{"formula": "monoclinic Cu1 O8 P2 Sn1", "sg": "P2₁/m", "xc": "r²SCAN+U", "P 3p PDOS per atom integrated over occupied states": 1.1, "centre of gravity of the occupied P 3p states with respect to the top of the valence band [eV]": -5.20, "O 2p PDOS per atom integrated over occupied states": 5.0, "centre of gravity of the occupied O 2p states with respect to the top of the valence band [eV]": -3.00}
{"formula": "tetragonal Ag1 Ga2 La1 Ni1", "sg": "P4/nmm", "xc": "r2SCAN", "Ag 4d PDOS per atom integrated over occupied states": 9.7, "band center ε_4d − E_F of occupied Ag states [eV]": -5.03, "Ga 4s PDOS per atom integrated over occupied states": 1.2, "band center ε_4s − E_F of occupied Ga states [eV]": -6.35, "Ga 4p PDOS per atom integrated over occupied states": 2.3, "band center ε_4p − E_F of occupied Ga states [eV]": -2.46}
{"formula": "hexagonal Ir1 Mg3 Y3 Zn2", "sg": "P6̄2m", "xc": "r2SCAN", "Y 4d PDOS per atom integrated over occupied states": 2.4, "band center ε_4d − E_F of occupied Y states [eV]": -1.62, "Ir 5d PDOS per atom integrated over occupied states": 8.5, "band center ε_5d − E_F of occupied Ir states [eV]": -2.33, "Zn 3d PDOS per atom integrated over occupied states": 9.9, "band center ε_3d − E_F of occupied Zn states [eV]": -7.21}
{"formula": "monoclinic Br8 Hg2 Pd1 Rb2", "sg": "C2/m", "xc": "r²SCAN+rVV10", "Rb 4p PDOS per atom integrated over occupied states": 6.0, "centre of gravity of the occupied Rb 4p states with respect to the top of the valence band [eV]": -9.66, "Hg 5d PDOS per atom integrated over occupied states": 9.9, "centre of gravity of the occupied Hg 5d states with respect to the top of the valence band [eV]": -6.30, "Pd 4d PDOS per atom integrated over occupied states": 8.9, "centre of gravity of the occupied Pd 4d states with respect to the top of the valence band [eV]": -1.43}
{"formula": "BaMgAgSb2", "sg": "I-4m2", "xc": "r²SCAN+rVV10", "Sb 5p PDOS per atom integrated over occupied states": 4.5, "band center ε_5p − E_F of occupied Sb states [eV]": -2.38}
{"formula": "Ta2NiAs", "sg": "Amm2", "xc": "r2SCAN", "Ta 5d PDOS per atom integrated over occupied states": 4.1, "band center ε_5d − E_F of occupied Ta states [eV]": -2.74, "Ni 3d PDOS per atom integrated over occupied states": 8.8, "band center ε_3d − E_F of occupied Ni states [eV]": -2.50, "As 4s PDOS per atom integrated over occupied states": 1.4, "band center ε_4s − E_F of occupied As states [eV]": -13.16}
{"formula": "C10H12N2O4S", "sg": "P-1", "xc": "r²SCAN+rVV10", "N 2p PDOS per atom integrated over occupied states": 3.8, "centre of gravity of the occupied N 2p states with respect to the top of the valence band [eV]": -4.75, "S 3p PDOS per atom integrated over occupied states": 3.8, "centre of gravity of the occupied S 3p states with respect to the top of the valence band [eV]": -2.76}
{"formula": "orthorhombic Al1 La6 Si2", "sg": "Immm", "xc": "r2SCAN", "La 5d PDOS per atom integrated over occupied states": 2.2, "band center ε_5d − E_F of occupied La states [eV]": -1.35, "La 4f PDOS per atom integrated over occupied states": 0.1, "band center ε_4f − E_F of occupied La states [eV]": -1.06, "Al 3p PDOS per atom integrated over occupied states": 2.2, "band center ε_3p − E_F of occupied Al states [eV]": -1.13}
{"formula": "MnGaF5", "sg": "C2/c", "xc": "r²SCAN+U", "Mn 3d PDOS per atom integrated over occupied states": 5.1, "centre of gravity of the occupied Mn 3d states with respect to the top of the valence band [eV]": -1.65, "Ga 4s PDOS per atom integrated over occupied states": 0.4, "centre of gravity of the occupied Ga 4s states with respect to the top of the valence band [eV]": -7.83, "Ga 4p PDOS per atom integrated over occupied states": 0.5, "centre of gravity of the occupied Ga 4p states with respect to the top of the valence band [eV]": -5.62}
{"formula": "triclinic O12 Os1 Pu3 Rb2", "sg": "P1̄", "xc": "r²SCAN+U", "Os 5d PDOS per atom integrated over occupied states": 4.8, "centre of gravity of the occupied Os 5d states with respect to the top of the valence band [eV]": -6.07, "O 2p PDOS per atom integrated over occupied states": 4.6, "centre of gravity of the occupied O 2p states with respect to the top of the valence band [eV]": -3.46}
{"formula": "orthorhombic Ag1 Cd1 Cl5 Cs2", "sg": "Cmc2₁", "xc": "r²SCAN+rVV10", "Cl 3p PDOS per atom integrated over occupied states": 5.7, "centre of gravity of the occupied Cl 3p states with respect to the top of the valence band [eV]": -2.23}
{"formula": "cubic Lu2 O4 Zn1", "sg": "Fd3̄m", "xc": "r2SCAN", "Lu 5d PDOS per atom integrated over occupied states": 1.3, "centre of gravity of the occupied Lu 5d states with respect to the top of the valence band [eV]": -2.69, "Lu 4f PDOS per atom integrated over occupied states": 14, "centre of gravity of the occupied Lu 4f states with respect to the top of the valence band [eV]": -1.76, "Zn 3d PDOS per atom integrated over occupied states": 10, "centre of gravity of the occupied Zn 3d states with respect to the top of the valence band [eV]": -4.61}